Q: What does PBEsol+SOC give for monoclinic Zr6Ga2FeN3 in C2/m (remark: another spin order may be lower)?
A: The total magnetic moment per formula unit is 1.80 μB.